Calculated properties

| Formula | Symmetry | System | Theory | Remark | Highest Γ-point phonon frequency [cm-1] |
|---|---|---|---|---|---|
| Nb-Ni-Cu compound NbNiCu2 | P4mm, tetragonal | in the unit cell of MoNiCu2 | DFT-r2SCAN | without LO-TO splitting | 284 |